crystal; space group; method; result
IrTa₂V; Fm-3m; DFT-r2SCAN; cell volume V (Z = 4) 250.9 Å³
Au₂CuSn; R3m; SevenNet-0 (machine-learned potential); "cell volume V (hexagonal axes) 236.1 Å³; number of formula units Z 3; volume per atom 19.67 Å³"
C₃CoNP₂Sr₃; Pm; DFT-HSE06; cell volume V (20 atoms) 419.8 Å³
PbSe₂Zn; R3m; rev-vdW-DF2; "cell volume V (hexagonal axes) 328.5 Å³; number of formula units Z 3"
L12 LuPd₃; -; DFT-PBEsol; "cell volume V 65.11 Å³; number of atoms in the cell 4; volume per atom 16.28 Å³"
NbNiO₅Y; P-1; r2SCAN+U; cell volume V (64 atoms) 762.2 Å³
CSe₂; P4₂/mnm; rVV10; cell volume V (6 atoms) 176.3 Å³
InAgTe2; P-421m; DFT-PBE; "cell volume V (Z = 2) 238.9 Å³; volume per atom 29.86 Å³"
CuNb₂Zn₃; P6₃/mmc; DFT-r2SCAN; cell volume V (12 atoms) 173.4 Å³
Cl₁₂Hg₃Li₂Pb; C2/m; HSE06+D3; cell volume V (Z = 2) 887.4 Å³
Na2WO4; C2/c; PBE0; cell volume V (Z = 4) 359.2 Å³
layered perovskite F₄K₂Ni; -; DFT-PBEsol; "cell volume V (14 atoms) 205.7 Å³; volume per atom 14.69 Å³"
Cs2Na2HgAs2; R-3m; DFT-HSE06; "cell volume V (hexagonal axes, 21 atoms) 819.7 Å³; volume per atom 39.03 Å³"
B₃N₂Sb; R32; r2SCAN+rVV10; "cell volume V (hexagonal axes) 524.1 Å³; number of atoms in the cell 36; volume per atom 14.56 Å³"
ordered Ba₀.₅Ca₀.₅CdBi₂; Imma; DFT-r2SCAN; "cell volume V 1034 Å³; number of atoms in the cell 32"
2H-MoTe2; P63/mmc; r2SCAN+D4; "cell volume V 155.3 Å³; number of atoms in the cell 6"
51R-CSi; R3m; PET-MAD-S 1.6 (machine-learned potential); "cell volume V (hexagonal axes, Z = 51) 1056 Å³; volume per atom 10.35 Å³"
CaPtMnSi2; I-4m2; optPBE-vdW; "cell volume V (10 atoms) 169.1 Å³; volume per atom 16.91 Å³"
PbCeF6; P2/c; DFT-r2SCAN; "cell volume V 242.9 Å³; number of formula units Z 2"
Ba₄In₂Se₅Te₂; P4/mbm; r2SCAN+rVV10; "cell volume V 839.5 Å³; number of formula units Z 2"
Mo₂N₃Ru; P-6m2; DFT-PBEsol; "cell volume V 59.42 Å³; number of formula units Z 1; volume per atom 9.904 Å³"
MgIn2S4; P-42m; DFT-PBEsol; cell volume V (Z = 1) 172.3 Å³
AuFe₂Zn; P4/mmm; DFT-PBEsol; "cell volume V (4 atoms) 52.83 Å³; volume per atom 13.21 Å³"
Ba₂Zn₃; Immm; r2SCAN+rVV10; cell volume V (10 atoms) 289.9 Å³
AcLuO₆W; P-6c2; DFT-r2SCAN; "cell volume V 274.0 Å³; number of formula units Z 2; volume per atom 15.22 Å³"
Au₄S₃; I4₁/amd; DFT-PBEsol; "cell volume V (28 atoms) 646.2 Å³; volume per atom 23.08 Å³"
AsNb; I4₁md; DFT-PBEsol; cell volume V (Z = 4) 137.3 Å³
BiIrLaO₆; P312; MACE-MPA-0 (machine-learned potential); "cell volume V (9 atoms) 136.9 Å³; volume per atom 15.21 Å³"
MgB2O4; I4/m; DFT-r2SCAN; cell volume V (14 atoms) 131.4 Å³
Mg2CuAg; P4/mmm; DFT-r2SCAN; "cell volume V 66.44 Å³; number of formula units Z 1; volume per atom 16.61 Å³"
NbO₅Ta; Pmc2₁; LDA+U; "cell volume V 222.0 Å³; number of formula units Z 2"
chalcopyrite As₂MgSn; -; r2SCAN+rVV10; cell volume V (16 atoms) 437.1 Å³